First-principles data

r²SCAN run on PtSi (platinum silicide) [Cmcm, No. 63] finished: unit cell volume = 128.4 Å³, number of formula units Z = 4, volume per atom = 16.05 Å³
PET-OMat-S (machine-learned potential) run on P2O3 [Fdd2] (remark: doubtful: it relaxed to a cell whose proportions differ from the given one's by over 8%) finished: unit cell volume = 694.3 Å³, number of formula units Z = 8, volume per atom = 17.36 Å³
HSE06 run on Pd₂CuGa [P4/mmm, No. 123] finished: unit cell volume = 55.60 Å³, number of atoms in the cell = 4
r²SCAN run on LaAlSi₂ [P-3m1, No. 164] finished: unit cell volume = 174.0 Å³, number of atoms in the cell = 8
PBEsol run on SrPdCu₄ [F-43m, No. 216] finished: unit cell volume = 359.5 Å³, number of atoms in the cell = 24, volume per atom = 14.98 Å³
optB88-vdW run on ordered Sc₀.₇₅Al₀.₂₅N [P2₁/m, No. 11] finished: unit cell volume (16 atoms) = 171.4 Å³
r²SCAN run on Cs3Cm(PO4)2 [P-3m1] finished: unit cell volume (14 atoms) = 257.3 Å³
PBEsol run on LaScP₂ [R-3m, No. 166] finished: unit cell volume (hexagonal axes, Z = 3) = 266.1 Å³, volume per atom = 22.17 Å³
PBE+D3 run on Sr₂NI (strontium nitride iodide) [R-3m, No. 166] finished: unit cell volume (hexagonal axes, 12 atoms) = 321.6 Å³, volume per atom = 26.80 Å³
MACE-MPA-0 (machine-learned potential) run on ordered WRuGe₀.₅Si₃.₅ [Pm, No. 6] finished: unit cell volume = 161.1 Å³, number of atoms in the cell = 12
r2SCAN+rVV10 run on KNa₂TlCl₄ [P2/m, No. 10] finished: unit cell volume (Z = 1) = 209.0 Å³
r2SCAN+rVV10 run on La₂Rh₃Bi₅ [Cmc2₁, No. 36] finished: unit cell volume = 975.2 Å³, number of atoms in the cell = 40
PBEsol run on Al₃GaTe₃Se [Immm, No. 71] finished: unit cell volume = 372.2 Å³, number of formula units Z = 2
PBE run on Cu₇Au₂Zn₃ [P321, No. 150] finished: unit cell volume (12 atoms) = 162.7 Å³
HSE06 run on CaGe(BO₃)₂ [R-3, No. 148] finished: unit cell volume (hexagonal axes) = 300.9 Å³, number of formula units Z = 3
PET-OMat-S (machine-learned potential) run on AuCu5 [Cmmm] finished: unit cell volume (Z = 2) = 154.5 Å³, volume per atom = 12.88 Å³
r²SCAN run on Ti₄AsPN₂ [P-6m2, No. 187] finished: unit cell volume = 99.84 Å³, number of atoms in the cell = 8, volume per atom = 12.48 Å³
r²SCAN run on Sr₂Pa₂O₇ [Fd-3m, No. 227] finished: unit cell volume = 1462 Å³, number of formula units Z = 8
SCAN run on Ba3In2O6 [I4/mmm] finished: unit cell volume (Z = 2) = 380.9 Å³
MACE-MPA-0 (machine-learned potential) run on TaNi2 [I4/mmm] finished: unit cell volume = 80.30 Å³, number of atoms in the cell = 6
vdW-DF-C09 run on Al₄Te₂SeS [P3m1, No. 156] finished: unit cell volume = 216.5 Å³, number of formula units Z = 1, volume per atom = 27.06 Å³
r²SCAN run on BaMg2Ga2N4 [Cm] finished: unit cell volume (18 atoms) = 240.5 Å³
r²SCAN run on YNiHfN₃ [C2/m, No. 12] finished: unit cell volume = 274.6 Å³, number of atoms in the cell = 24
OFR2 run on CrF2 [P21/c] finished: unit cell volume = 77.64 Å³, number of atoms in the cell = 6, volume per atom = 12.94 Å³